First-principles data

We ran r2SCAN+rVV10 on LiLa2Se3 (space group P-3m1) and found that its net spin moment is 0.00 Bohr magnetons per atom.
When Mn4GaAlN2 (space group P-6m2) (on the lattice of Ti4GaAlN2) is calculated with HSE06, the net spin moment is 1.84 Bohr magnetons per atom.
When CoScTe (space group F-43m) is calculated with r2SCAN, the net spin moment is 0.00 Bohr magnetons per atom.
When Zr3AlC4 (space group Pm-3m) is calculated with r2SCAN, the net spin moment is 0.00 Bohr magnetons per atom.
We ran r2SCAN on TlNi2S2 (space group I4/mmm) (remark: the magnetic order is undecided) and found that its net spin moment is 0.00 Bohr magnetons per atom.
We ran MS-B86bl on a B1 americium phosphide(001) slab (8.4 Å film) and found that its net spin moment is 3.00 Bohr magnetons per atom.
When CuSbS (space group Pnma) is calculated with r2SCAN, the net spin moment is 0.00 Bohr magnetons per atom.
When Ta3Ni (space group Pm-3n) (on the lattice of Ta3Pd) is calculated with AM05, the net spin moment is 0.00 Bohr magnetons per atom.